Computed values

According to the RPA on two polymorphs (on r2SCAN's orbitals), gallium telluride [I4/mmm, no. 139] has a RPA energy relative to the other polymorph of 231 meV/atom.